## Sr2RuC18H18Br6 in P-1
the Bethe-Salpeter equation (on r²SCAN's bands) results
lowest singlet exciton binding energy from the Bethe–Salpeter equation: 1.987 eV
singlet–triplet energy gap ΔEST: 473.1 meV
offset above S1 of the lowest singlet exciton that is not optically dark: 1701 meV

## α-potassium aluminum hydride
the Bethe-Salpeter equation (on r²SCAN's bands) results
lowest singlet exciton binding energy from the Bethe–Salpeter equation: 1.272 eV
energy of the first bright exciton relative to the lowest singlet exciton: 89 meV
offset above S1 of the lowest singlet exciton that is not optically dark: 89 meV
total oscillator strength per unit volume of the lowest-energy bright exciton: 2.44 per nm³
polarization-maximized oscillator strength of the lowest bright excitonic transition: 7.3 per nm³
singlet–triplet energy gap ΔEST: 510.6 meV